| Formula | Space group | Functional | Result |
|---|---|---|---|
| Sr2Zn3As2O2 | I4/mmm, no. 139 | r²SCAN | mh (∥ ab) 0.32 m0; hole effective mass along the c axis 8.6 m0 |
| Ca4SbAsI2 | P2/m, no. 10 | r²SCAN+rVV10 | hole effective mass along the b axis 0.32 m0; hole eff. mass (10° from ab-plane normal) 3.2 m0; effective hole mass along a direction 10° from the a axis 5.0 m0 |
| ordered InAs0.25P0.75 | Amm2, no. 38 | r²SCAN+rVV10 | hole effective mass along the a axis 0.32 m0; hole effective mass along the c axis 0.48 m0; hole effective mass along the b axis 0.72 m0 |
| C14H14N2 | P-1, no. 2 | r²SCAN+rVV10 | effective hole mass along a direction 3° from the a axis 5.6 m0; hole eff. mass (3° from ab-plane normal) 10 m0 |
| scandium bromide | C2/m, no. 12 | r²SCAN+rVV10 | hole eff. mass (17° from ab-plane normal) 0.84 m0; effective hole mass along a direction 17° from the a axis 2.1 m0; hole effective mass along the b axis 4.9 m0 |
| NaCa2ReO6 | P2_1/c, no. 14 | r²SCAN | hole effective mass along the b axis 15 m0; mh* (14° from a*) 26 m0; hole effective mass mh* at 14° from [001] 27 m0 |
| Na2HgO2 | I4/mmm, no. 139 | r²SCAN | mh (∥ ab) 2.8 m0; hole effective mass along the c axis 3.9 m0 |
| Na2TaNbTe4 | P-6m2 | r²SCAN+rVV10 | mh (∥ ab) 0.36 m0; hole effective mass along the c axis 2.6 m0 |
| Nb3Cl7 | Cmce, no. 64 | r²SCAN | hole effective mass along the b axis 13 m0; hole effective mass along the a axis 14 m0; hole effective mass along the c axis 20 m0 |
| Ba2LaNbO6 | R-3, no. 148 | r²SCAN | mh (∥ ab) 2.7 m0; hole effective mass along the c axis 3.8 m0 |
| C14H6CuN7 | C222_1, no. 20 | r²SCAN+rVV10 | hole effective mass along the c axis 16 m0; hole effective mass along the a axis 33 m0 |
| Y3CrS6 | Pnnm | r²SCAN | hole effective mass along the b axis 0.43 m0; hole effective mass along the c axis 0.84 m0; hole effective mass along the a axis 3.0 m0 |
| BaTa(PO4)2 | C2/m | r²SCAN | hole effective mass along the b axis 5.0 m0 |
| Na3BO3 | P21/c | r²SCAN | mh* normal to the bc plane 5.0 m0; hole effective mass along the c axis 23 m0; hole effective mass along the b axis 24 m0 |
| C15H13MnN2O4 | P-1, no. 2 | r²SCAN+rVV10 | effective hole mass along a direction 14° from the a axis 8.2 m0; hole eff. mass (20° from ab-plane normal) 20 m0 |
| Tl4Ni7(PO4)6 | Cm, no. 8 | r²SCAN+U | hole effective mass along the b axis 4.0 m0; effective hole mass along a direction 2° from the a axis 12 m0; hole eff. mass (2° from ab-plane normal) 33 m0 |
| Fe2AlO2(BO3) | Pbam | r²SCAN+U | hole effective mass along the c axis 1.6 m0 |
| K2Ti(OH)6 | R-3, no. 148 | r²SCAN+rVV10 | mh (∥ ab) 7.2 m0; hole effective mass along the c axis 4.8 m0 |
| InTi2Cl8 | C2/m | r²SCAN+U+rVV10 | hole effective mass mh* at 10° from [001] 11 m0; mh* (10° from a*) 43 m0 |
| KCaCoCl5 | C2/c, no. 15 | r²SCAN+U+rVV10 | hole eff. mass (16° from ab-plane normal) 8.1 m0; effective hole mass along a direction 16° from the a axis 10 m0 |
| C32H32N2 | P-1, no. 2 | r²SCAN+rVV10 | effective hole mass along a direction 9 degrees from the crystallographic b axis 2.9 m0; hole eff. mass (9° from ab-plane normal) 17 m0 |
| phosphorus pentoxide | P4_12_12, no. 92 | r²SCAN | mh (∥ ab) 6.1 m0; hole effective mass along the c axis 2.1 m0 |
| Pb3MnBr8 | C222, no. 21 | r²SCAN+U+rVV10 | hole effective mass along the c axis 0.27 m0; hole effective mass along the a axis 0.28 m0; hole effective mass along the b axis 10 m0 |
| Sr2Bi2O5 | P2_1/c, no. 14 | r²SCAN | hole effective mass along the b axis 1.1 m0; hole effective mass mh* at 7° from [001] 1.1 m0; mh* (7° from a*) 1.8 m0 |
| Cs3Sm3NpS8 | R-3m | r²SCAN+rVV10 | mh (∥ ab) 5.4 m0; hole effective mass along the c axis 29 m0 |
| BaGeN2 | Cmce, no. 64 | r²SCAN | hole effective mass along the a axis 0.81 m0; hole effective mass along the c axis 1.1 m0; hole effective mass along the b axis 20 m0 |
| RbTlCdF4 | I4mm, no. 107 | r²SCAN | mh (∥ ab) 1.5 m0 |
| CsTlSbF5 | Cmcm | r²SCAN | hole effective mass along the c axis 5.1 m0; hole effective mass along the a axis 8.1 m0; hole effective mass along the b axis 22 m0 |
| KNaSi2O5 | P21/c | r²SCAN | hole eff. mass (4° from ab-plane normal) 3.4 m0; hole effective mass along the b axis 14 m0; effective hole mass along a direction 4° from the a axis 16 m0 |
| alpha-tellurium monoiodide | - | r²SCAN+rVV10 | hole effective mass mh* at 7° from [001] 0.91 m0; effective hole mass along a direction 8 degrees from the crystallographic b axis 2.1 m0; mh* (3° from a*) 26 m0 |
| C10H14B2Cl4N2O4Pd | P-1, no. 2 | r²SCAN+rVV10 | hole effective mass along the a axis 4.7 m0 |
| RbSrH2F | P4/mmm, no. 123 | r²SCAN | mh (∥ ab) 1.0 m0; hole effective mass along the c axis 4.6 m0 |